First-principles data

r2SCAN+rVV10 run on AmI4 (P-1) finished: formation energy = -1.06 eV/atom
r2SCAN with spin–orbit coupling run on ZrNiGe (Pnma) (remark: The undoped crystal's own electrons and holes change the coefficient by 10 μV/K or more up to 10²¹ per cm³ at 300 K, up to 10²¹ at 600 K and up to 10²¹ at 900 K, and the second set's often at heavier doping and lower temperature too. Those values, of which some even have their sign reversed, hang on the overlap, and on giving electrons and holes the same relaxation time. HSE06 gives these bands no gap) finished: undoped conductivity over relaxation time (a, 300 K) = 18 ×10¹⁸ per Ω m s, undoped conductivity over relaxation time (a, 600 K) = 22 ×10¹⁸ per Ω m s, undoped conductivity over relaxation time (a, 900 K) = 27 ×10¹⁸ per Ω m s, undoped conductivity over relaxation time (b, 300 K) = 37 ×10¹⁸ per Ω m s, undoped conductivity over relaxation time (b, 600 K) = 44 ×10¹⁸ per Ω m s, undoped conductivity over relaxation time (b, 900 K) = 53 ×10¹⁸ per Ω m s
r²SCAN run on Ba₃MgH₈ (P6₃mc) finished: electron density of states mass = 1.7 m_e, effective density of conduction states at 300 K = 5.4e+19 per cm³, distance to the next conduction band = 0.00 eV, hole mass = 1.6 m_e, hole density of states mass = 1.5 m_e, effective density of valence states at 300 K = 4.8e+19 per cm³
r²SCAN run on Hf₂TiNi₂ (P4/mbm) finished: width of hyperbolic range = 0.00 eV, mean interband ε2 from 800 to 2500 nm = 56
N12-SX run on Ni₆BiSb (Cmmm) finished: calculated band gap = 0.00 eV
r²SCAN run on a-Mg₄₅Ca₃₆Zr₁₉ (remark: a learned potential made the glass; the alloy has partly unmixed) finished: harmonic heat capacity (100 K) = 0.409 J/(g K), harmonic heat capacity (150 K) = 0.492 J/(g K), harmonic heat capacity (200 K) = 0.529 J/(g K), harmonic heat capacity (250 K) = 0.547 J/(g K), harmonic heat capacity (300 K) = 0.558 J/(g K), harmonic heat capacity (400 K) = 0.569 J/(g K)
r²SCAN run on AgPdTeO₆ (P3̄1c) finished: states at Fermi level with spin-orbit coupling = 0.32 per eV per atom
r²SCAN run on stillwellite-type barium borophosphate, at 300 K finished: median speed (heat carriers along the best direction) = 2.6 km/s, median lifetime (heat carriers along the best direction) = 1.8 ps
r²SCAN run on Ca₂Pt₂In₃ (C2/m) finished: elastic constant (C11) = 103 GPa, elastic constant (C12) = 54.0 GPa, elastic constant (C13) = 45.1 GPa, elastic constant (C22) = 133 GPa, elastic constant (C23) = 76.0 GPa, elastic constant (C33) = 130 GPa
r2SCAN+rVV10 run on P63/mmc Mg(0001) on F-43m ZnSe(110) (remark: this method failed a lab check: work of separation) finished: work of separation = 0.747 J/m²
revTPSS run on MgZn₂SeTe₂ (P3m1) finished: formation energy = -0.59 eV/atom
r²SCAN run on Ti₄NbCo (C2/m) finished: quadrupole coupling size (Co) = 18.8 MHz, highest NQR line (Co) = 3.81 MHz
r2SCAN+rVV10 run on melt-quenched amorphous Zr₀.₉Ba₀.₁O₀.₉₅N₀.₆₃₃ (remark: a learned potential made the glass; this method failed its lab check; its conductivities tend to be low) finished: Allen-Feldman thermal conductivity (600 K) = 1.03 W/(m K)
r2SCAN shifted to the HSE06 gap run on AgC3O4N (Pbca) finished: refractive index at long wavelengths = 2.10, electronic permittivity = 4.42, refractive index at 589 nm = 2.28, birefringence at long wavelengths = 0.508, birefringence at 589 nm = 0.651, onset of direct absorption at 1 per μm = 2.58 eV
HSE06 run on MnCoPdAu6 (Cm) (remark: doubtful: it includes the strain energy of another functional's geometry) finished: formation energy = -0.21 eV/atom
r²SCAN run on K₂PO₂N (Cmcm) finished: electron density of states mass = 0.53 m_e, effective density of conduction states at 300 K = 9.5e+18 per cm³, distance to the next conduction band = 1.42 eV, hole mass = 1.0 m_e, hole density of states mass = 3.3 m_e, effective density of valence states at 300 K = 1.5e+20 per cm³
r²SCAN run on SmCo₁₂B₆ (R3̄m) finished: mean Bader charge (Sm) = 1.72 e, mean Bader charge (Co) = 0.05 e, mean Bader charge (B) = -0.38 e
r2SCAN+rVV10 run on Sb₂Te₂S (R3̄m) finished: density = 5.86 g/cm³, energy above competing phases = 5 meV/atom, cohesive energy = 2.90 eV/atom
optPBE-vdW run on LaLu₂Cu (P4mm) finished: volume = 26.7 Å³/atom
r²SCAN run on Y₄Mg₃Fe (P4/mmm) finished: resistivity times mean free path along best axis = 18.9 ×10⁻¹⁶ Ω m²
r2SCAN+rVV10 with HSE06 band edges run on La₂Zr₂O₇ (110) deposited on CuInS₂ (110) finished: valence offset (film less substrate) = -2.32 eV, conduction offset (film less substrate) = 2.03 eV
HSE06 run on α-AlF3 (R-3c), interstitial Ru (remark: further charges may be stable) finished: emission width at 300 K (hole capture at charge +1) = 0.95 eV
GW (G0W0@r2SCAN) run on C2N2 (Pbca), -1% biaxial strain in the (001) plane finished: calculated band gap = 8.97 eV
r2SCAN+U run on NiRh2O4 (I41md), neutral O vacancy, site 8b at 0 0.27 0.86, O-rich (remark: Another defect let the crystal relax to a form that is 4 meV per atom lower, so the crystal is unstable at 0 K, and these numbers are for the undistorted form) finished: change of net moment = 0.0 μB